crystal	space group	system	functional	remark	vacuum work function [eV]
Ti2Ta2NbRu5	#123	(110)-oriented surface, 8.6 Å slab	MGGAC	-	4.7
YNiP	#194	(0001)-oriented surface, spin polarization neglected	r2SCAN meta-GGA	-	2.6
MoRuNi	-	(010)-oriented film, thickness ≈ 8 Å, indices referred to the ordered cell, Co substituted for the outermost Ni	DFT (PBEsol)	-	4.9
TaMoS2Se2	-	2D sheet, uniaxially strained by +2% along a shortest lattice vector	r2SCAN+rVV10	doubtful	6.0
lanthanum chromium triantimonide (LaCrSb3)	#57	(110)-oriented surface, Sb-terminated, with Sb and La beneath	r2SCAN+rVV10	-	4.3
LaMgNi2	#62	(210)-oriented surface, spin polarization neglected	r2SCAN meta-GGA	-	3.4
MgNi2In	P63/mmc	(10-10) surface, 7.4 Å film	r2SCAN meta-GGA	-	4.5
Y2Ir2O7	Fd-3m	(111) surface, ending in 3 O over YIr3	r2SCAN meta-GGA	-	3.8
R-phase Mg23Al30	-	(10-11)-oriented surface, Al-terminated, with Mg beneath	r2SCAN meta-GGA	-	3.8
La3NiWO6S3	#176	(11-20)-oriented surface, terminated by half a layer of La, with S beneath	r2SCAN meta-GGA	-	3.6
SrMnCuGe2	#119	(101)-oriented surface, Mn-terminated, with Ge beneath	r2SCAN meta-GGA	-	4.1
C15 LaNi2	Fd-3m	(111) surface, ending in La over 3 Ni	r2SCAN meta-GGA	-	2.3
TiCuGe	#62	(001)-oriented surface, terminated by half a layer of Cu, with Cu beneath	r2SCAN meta-GGA	-	4.3
Cu7SnS8	F-43m	(110) surface	r2SCAN meta-GGA	-	5.7
NiTa2Se6	-	2D sheet	DFT (PBEsol)	-	5.2
Hf6Zr2N	#225	(111)-oriented surface, 5.1 Å slab	r2SCAN+SOC	-	4.3
E-phase Mg3Cr2Al18	-	(100)-oriented surface, MgAl4-terminated, with 2 Al beneath	r2SCAN meta-GGA	-	4.0
SrYPd4In2	#187	(10-11)-oriented surface, In-terminated, with Pd beneath	r2SCAN meta-GGA	-	3.7
Zr2W3Re	#194	(10-12)-oriented surface	r2SCAN meta-GGA	-	3.8
Mo2As3	#12	(100)-oriented surface, As-terminated, with As and As beneath	r2SCAN meta-GGA	-	5.3
SrAg9Al2	#141	(112)-oriented surface	r2SCAN meta-GGA	-	3.8
NiIn3	#136	(100)-oriented surface, 10.1 Å slab	DFT (PBEsol)	-	4.1
Rh2FeSn	#139	(001)-oriented surface, terminated by half a layer of FeSn, with 2 Rh beneath	r2SCAN meta-GGA	-	4.3
LaGa3	#12	(010)-oriented surface, 10.6 Å slab	r2SCAN+SOC	-	3.8